DFT results

Within r²SCAN+rVV10, amorphous As23Se61Te16 (remark: a learned potential made the glass) is found to have a static dielectric constant of 14.2.
amorphous B0.62La0.24Si0.07Ti0.07O1.57 was studied in DFT-r2SCAN (remark: a learned potential made the glass), where its static dielectric constant equals 9.740.